Q: What does r²SCAN+rVV10 give for AmS₂Cl₂ in C2/m, monoclinic?
A: The energy of formation is -1.5 eV per atom.

Task: estimate the r2SCAN meta-GGA result for Sr₂ScTaO₆ in Fm3̄m, cubic.
Answer: energy of formation -3.5 eV per atom

Task: estimate the r2SCAN meta-GGA result for Rh₂B in Fdd2, orthorhombic.
Answer: energy of formation -0.3 eV per atom

Task: estimate the r2SCAN meta-GGA result for Hf₄Ti₃C₃N₄ in R3m, rhombohedral.
Answer: energy of formation -1.6 eV per atom

Q: What does r²SCAN+rVV10 give for Ag₃SeAt in P2₁, monoclinic?
A: The energy of formation is -0.1 eV per atom.

Q: What does r2SCAN meta-GGA give for Cs2AuPO4 in C2/m?
A: The energy of formation is -2.0 eV per atom.

Task: estimate the PET-OMat-S (machine-learned potential) result for ZrTiCo₂ in P4/mmm, tetragonal (P4/mmm configuration, 67% heteroatomic pairs).
Answer: energy of formation -0.3 eV per atom

Task: estimate the r2SCAN meta-GGA result for Ti₆Rh₂Al in C2/m, monoclinic.
Answer: energy of formation -0.5 eV per atom

Q: What does r2SCAN meta-GGA give for Ni₄Pt₇ in P1̄, triclinic?
A: The energy of formation is -0.1 eV per atom.

Q: What does r²SCAN+rVV10 give for C₈H₅NiS₃Se₂ in P2₁, monoclinic?
A: The energy of formation is 0.2 eV per atom.

Q: What does r2SCAN meta-GGA give for Ca3PuS4 in P4/mmm?
A: The energy of formation is -2.4 eV per atom.

Q: What does r2SCAN meta-GGA give for Co₃IrGe₃Sb₆Te₃ in R3̄, rhombohedral?
A: The energy of formation is -0.2 eV per atom.

Task: estimate the LAK result for MgCdZn₂Te₄ in Amm2, orthorhombic (remark: doubtful: it includes the strain energy of another functional's geometry).
Answer: energy of formation -0.7 eV per atom

Task: estimate the r²SCAN+rVV10 result for CsCOF3 in P21/c.
Answer: energy of formation -2.2 eV per atom

Task: estimate the r2SCAN meta-GGA result for Ti₂CrSi₂ in P4/mbm, tetragonal.
Answer: energy of formation -0.6 eV per atom

Q: What does HSE06 hybrid DFT give for W₉TeO₃₀ in P2₁, monoclinic?
A: The energy of formation is -2.0 eV per atom.